Calculated properties

Compound & Space group & Method & Calculated electronic band gap of an unsupported layer [eV] \\
\hline
LiScBr$_{4}$ & P2/c & r2SCAN+rVV10 & 3.49 \\
Th$_{2}$SI$_{2}$ & R$\bar{3}$m & rev-vdW-DF2 & 0.00 \\